Experiment gives Fe3P (I-4) a saturation moment per atom of 1.35 μB.
Q: What does r2SCAN give for schreibersite (Fe3P)?
A: The total magnetic moment per atom is 1.74 μB per atom.

Task: estimate the r2SCAN result for Hf6In2N [P-3m1, no. 164] (remark: the magnetic order is undecided).
Answer: total magnetic moment per atom 0.14 μB per atom

Q: What does optB88-vdW give for CuBi2VO6 [C2/m] (on the lattice of CuBi2MnO6)?
A: The total magnetic moment per atom is 0.07 μB per atom.

Task: estimate the r2SCAN result for La3V4Fe3 [P-3m1, no. 164] (remark: the magnetic order is undecided).
Answer: total magnetic moment per atom 0.00 μB per atom

Task: estimate the r2SCAN+rVV10 result for MnS2 [P63mc, no. 186].
Answer: total magnetic moment per atom 0.00 μB per atom

Q: What does r2SCAN give for TiAuGa [F-43m]?
A: The total magnetic moment per atom is 0.00 μB per atom.

Task: estimate the HSEsol result for pyrochlore Lu2Ti2O7 [Fd-3m, no. 227].
Answer: total magnetic moment per atom 0.00 μB per atom

Q: What does r2SCAN give for Gd8Bi2O15 [P-3m1]?
A: The total magnetic moment per atom is 0.00 μB per atom.

Q: What does HSE06 give for SrPbFeTaO6 [F-43m, no. 216] (remark: not the ground state)?
A: The total magnetic moment per atom is 0.50 μB per atom.

Q: What does r2SCAN+U give for Ni2ScGeO6 [P1, no. 1]?
A: The total magnetic moment per atom is 0.00 μB per atom.

Task: estimate the r2SCAN+U result for Ni2MnSnO6 [R3, no. 146].
Answer: total magnetic moment per atom 0.30 μB per atom

Q: What does r2SCAN+U give for Fe2AlVO6 [R3, no. 146]?
A: The total magnetic moment per atom is 0.80 μB per atom.

Task: estimate the HSE06 result for Cs4AsH [C2/c, no. 15].
Answer: total magnetic moment per atom 0.00 μB per atom

Q: What does r2SCAN+U give for BaCuFeF7 [Cc, no. 9]?
A: The total magnetic moment per atom is 0.00 μB per atom.

Task: estimate the HSE06 result for UAs2 [Pnma, no. 62] ((100) plane strained biaxially by +1.2%).
Answer: total magnetic moment per atom 0.67 μB per atom

Task: estimate the HSEsol result for NiSiO3 [R-3].
Answer: total magnetic moment per atom 0.40 μB per atom

Task: estimate the r2SCAN result for Co2Be11 [I-43m, no. 217].
Answer: total magnetic moment per atom 0.00 μB per atom

Task: estimate the r2SCAN result for Mg14GaAl [P-6m2, no. 187].
Answer: total magnetic moment per atom 0.00 μB per atom

Q: What does r2SCAN give for SmGaTe2 [P21/m, no. 11] (remark: 4f moments left out)?
A: The total magnetic moment per atom is 0.00 μB per atom.

Task: estimate the r2SCAN result for MgPt3(SO4)6 [R3, no. 146].
Answer: total magnetic moment per atom 0.06 μB per atom

Task: estimate the r2SCAN result for YRuVO6 [P21/c].
Answer: total magnetic moment per atom 0.00 μB per atom

Q: What does r2SCAN give for Cs2KPdF6 [I4/mmm, no. 139]?
A: The total magnetic moment per atom is 0.00 μB per atom.

Q: What does r2SCAN give for Ba5GeN2 [P-62c, no. 190]?
A: The total magnetic moment per atom is 0.00 μB per atom.

Task: estimate the r2SCAN result for Hf5TiFe6 [Immm, no. 71].
Answer: total magnetic moment per atom 0.00 μB per atom